DFT results

Crystal & Symmetry & Functional & Remark & Result \\
\hline
V3N & Cmc21 & r²SCAN & - & unit cell volume (16 atoms) 180.8 Å³ \\
Hf3Mo2Pd & Cmmm & PBEsol & - & unit cell volume 211.0 Å³; number of formula units Z 2 \\
1T-PtS2 & P-3m1 & RPBE & it relaxed far from the starting structure & unit cell volume 83.58 Å³; number of formula units Z 1; volume per atom 27.86 Å³ \\
L12 ScAl$_3$ & - & PBE & - & unit cell volume 69.25 Å³; number of atoms in the cell 4 \\
ZrSi$_2$N$_4$ & Pm, No. 6 & PBEsol & - & unit cell volume 172.4 Å³; number of atoms in the cell 14 \\
Li$_4$In$_2$GaAs & C2/m, No. 12 & MACE-MPA-0 (machine-learned potential) & - & unit cell volume 286.6 Å³; number of formula units Z 2 \\
Ba$_3$ZrTi$_2$O$_9$ & P-3m1, No. 164 & r²SCAN & - & unit cell volume 201.0 Å³; number of formula units Z 1 \\
CSi$_7$ & P-4m2, No. 115 & SevenNet-0 (machine-learned potential) & - & unit cell volume (Z = 1) 137.9 Å³ \\